Computed values

PBEsol run on MgY2B6 (#191) finished: volume of the conventional unit cell = 100.3 Å³, number of formula units Z = 1
r2SCAN run on Ag2SiO5 (#2) finished: unit-cell volume (Z = 2) = 232.0 Å³
MACE-MPA-0 (machine-learned potential) run on Nb3Pd4 (#139) finished: unit cell volume (14 atoms) = 233.0 Å³
r2SCAN+rVV10 run on In5SnSb3Te (P1) finished: volume of the unit cell = 351.5 Å³, number of formula units Z = 1
r2SCAN run on ScZrP2 (#123) finished: conventional cell volume = 74.32 Å³, number of atoms in the cell = 4
r2SCAN run on Li2SbSe3 (#12) finished: unit cell volume = 513.4 Å³, number of formula units Z = 4, volume per atom = 21.39 Å³
PBEsol run on CaCu4Cd (#216) finished: volume of the conventional unit cell (24 atoms) = 361.2 Å³
PBE run on GdCo4B4 (#137) finished: volume of the conventional unit cell (18 atoms) = 176.3 Å³
r2SCAN run on ScBiO3 (#14) finished: volume of the unit cell = 280.1 Å³, number of atoms in the cell = 20, volume per atom = 14.00 Å³
SevenNet-l3i5 (machine-learned potential) run on Ca2CuNiO6 (P4/mmm) finished: unit cell volume = 109.6 Å³, number of atoms in the cell = 10
PBEsol+D3(BJ) run on Bi4SSeTe4 (#8) finished: unit cell volume = 593.3 Å³, number of formula units Z = 2
PBEsol run on Hf2Ru (P4/mmm) finished: cell volume (Z = 2) = 108.4 Å³